DFT results

At the r2SCAN with spin–orbit coupling level, FeIr6V in P4/mmm shows a MAE per unit volume of 1.04 MJ/m³ and a MCA energy of 0.72 meV per magnetic atom.

According to r2SCAN with spin–orbit coupling, NaMnF3 in Pnma has a MAE per unit volume of 0.011 MJ/m³ and a MCA energy of 0.0041 meV per magnetic atom.

At the r2SCAN with spin–orbit coupling level, TiCoIrPt in Pmmm shows a MAE per unit volume of 6.29 MJ/m³ and a MCA energy of 2.2 meV per magnetic atom.

According to r2SCAN with spin–orbit coupling, Cr3Ir4Rh in I4/mmm has a MAE per unit volume of -11.0 MJ/m³ and a MCA energy of -2.5 meV per magnetic atom.

According to r2SCAN with spin–orbit coupling, AlIrMnRu in F-43m has a MAE per unit volume of 11.1 MJ/m³ and a MCA energy of 3.7 meV per magnetic atom.

At the r2SCAN with spin–orbit coupling level, Hf3FeRu2 in P4/mmm shows a MAE per unit volume of -0.28 MJ/m³.

According to r2SCAN with spin–orbit coupling, F8Mn2Zr in I-4 has a MAE per unit volume of 0.035 MJ/m³ and a MCA energy of 0.015 meV per magnetic atom.

According to r2SCAN with spin–orbit coupling, Al2FeLaZn in P4/mmm has a MAE per unit volume of 0.18 MJ/m³ and a MCA energy of 0.11 meV per magnetic atom.

At the r2SCAN with spin–orbit coupling level, Ni5Pd7 in C2/m shows a MAE per unit volume of 0.74 MJ/m³, a MCA energy of 0.15 meV per magnetic atom, an anisotropy field of 3.7 T, a κ (magnetic hardness) of 1.93, an upper bound on (BH)_max of 50 kJ/m³ and a spin-only magnetisation of 0.50 T.

According to r2SCAN with spin–orbit coupling, Cs2Mn3Se4 in Ibam has a MAE per unit volume of 0.22 MJ/m³ and a MCA energy of 0.12 meV per magnetic atom.

According to r2SCAN with spin–orbit coupling, CrNbPt2 in P4/mmm has a MAE per unit volume of -3.35 MJ/m³, a MCA energy of -1.3 meV per magnetic atom and a spin-only magnetisation of 0.38 T.

According to r2SCAN with spin–orbit coupling, ThCr2Si2-type Co2P2Sr has a MAE per unit volume of -0.31 MJ/m³, a MCA energy of -0.079 meV per magnetic atom and a spin-only magnetisation of 0.16 T.

At the r2SCAN with spin–orbit coupling level, Cu3FeNi4 in I4/mmm shows a MAE per unit volume of -0.82 MJ/m³, a MCA energy of -0.091 meV per magnetic atom and a spin-only magnetisation of 0.69 T.

According to r2SCAN with spin–orbit coupling, Mn2Pt9Sn in P4/mmm has a MAE per unit volume of 1.07 MJ/m³, a MCA energy of 0.62 meV per magnetic atom, an anisotropy field of 4.5 T, a κ (magnetic hardness) of 1.93, an upper bound on (BH)_max of 72 kJ/m³ and a spin-only magnetisation of 0.60 T.

According to r2SCAN with spin–orbit coupling, Fe3MnW2 in P63/mmc has a MAE per unit volume of -18.9 MJ/m³, a MCA energy of -2.2 meV per magnetic atom and a spin-only magnetisation of 0.33 T.

According to r2SCAN with spin–orbit coupling, Tl2Mn2CrS6 in C2/m has a MAE per unit volume of 0.13 MJ/m³, a MCA energy of 0.063 meV per magnetic atom, an anisotropy field of 0.66 T, a κ (magnetic hardness) of 0.82, an upper bound on (BH)_max of 47 kJ/m³ and a spin-only magnetisation of 0.49 T.

According to r2SCAN with spin–orbit coupling, KFe2S3 in Cmcm has a MAE per unit volume of 0.10 MJ/m³ and a MCA energy of 0.044 meV per magnetic atom.

According to r2SCAN with spin–orbit coupling, CoNb2Pt5 in Amm2 has a MAE per unit volume of 2.42 MJ/m³ and a MCA energy of 1.8 meV per magnetic atom.

At the r2SCAN with spin–orbit coupling level, Mn2NiSb6 in P-31m shows a MAE per unit volume of -0.40 MJ/m³ and a MCA energy of -0.26 meV per magnetic atom.

At the r2SCAN with spin–orbit coupling level, Mn2PdPt9 in P4/mmm shows a MAE per unit volume of -1.96 MJ/m³ and a MCA energy of -1.1 meV per magnetic atom.

According to r2SCAN with spin–orbit coupling, Co9HfNb2 in R-3m has a MAE per unit volume of 2.88 MJ/m³, a MCA energy of 0.31 meV per magnetic atom, an anisotropy field of 7.0 T, a κ (magnetic hardness) of 1.83, an upper bound on (BH)_max of 214 kJ/m³ and a spin-only magnetisation of 1.04 T.

According to r2SCAN with spin–orbit coupling, CrO6VZr in P42nm has a MAE per unit volume of -0.019 MJ/m³, a MCA energy of -0.012 meV per magnetic atom and a spin-only magnetisation of 0.36 T.

According to r2SCAN with spin–orbit coupling, MnRhSi in P-62m has a MAE per unit volume of -0.72 MJ/m³ and a spin-only magnetisation of 1.12 T.

At the r2SCAN with spin–orbit coupling level, CoIr6Ni5 in Immm shows a MAE per unit volume of 0.60 MJ/m³, a MCA energy of 0.14 meV per magnetic atom and a spin-only magnetisation of 0.14 T.

At the r2SCAN with spin–orbit coupling level, CCaMn in P4/nmm shows a MAE per unit volume of 1.15 MJ/m³ and a MCA energy of 0.35 meV per magnetic atom.

At the r2SCAN with spin–orbit coupling level, InPd6V in P4/mmm shows a MAE per unit volume of -0.075 MJ/m³ and a MCA energy of -0.057 meV per magnetic atom.

At the r2SCAN with spin–orbit coupling level, CoRh6Ru in P4/mmm shows a MAE per unit volume of -0.088 MJ/m³ and a MCA energy of -0.059 meV per magnetic atom.

According to r2SCAN with spin–orbit coupling, MnSi2TaY2 in P-4m2 has a MAE per unit volume of 1.03 MJ/m³, a MCA energy of 0.77 meV per magnetic atom, an anisotropy field of 8.1 T, a κ (magnetic hardness) of 3.57, an upper bound on (BH)_max of 20 kJ/m³ and a spin-only magnetisation of 0.32 T.

According to r2SCAN with spin–orbit coupling, AlMnPd2 in P4/mmm has a MAE per unit volume of -0.88 MJ/m³ and a MCA energy of -0.32 meV per magnetic atom.

According to r2SCAN with spin–orbit coupling, Cu2V in P6/mmm has a MAE per unit volume of 0.080 MJ/m³ and a MCA energy of 0.018 meV per magnetic atom.

At the r2SCAN with spin–orbit coupling level, GeRh3V2 in Cmmm shows a MAE per unit volume of 0.16 MJ/m³, a MCA energy of 0.042 meV per magnetic atom and a spin-only magnetisation of 0.11 T.

At the r2SCAN with spin–orbit coupling level, AlCo2Fe2 in R-3m shows a MAE per unit volume of 0.68 MJ/m³, a MCA energy of 0.061 meV per magnetic atom, an anisotropy field of 1.0 T, a κ (magnetic hardness) of 0.54, an upper bound on (BH)_max of 573 kJ/m³ and a spin-only magnetisation of 1.70 T.